Simulation summary

Sc2AlCo3 (R-3m) was studied in SevenNet-l3i5 (machine-learned potential), where its volume equals 14 Å³/atom.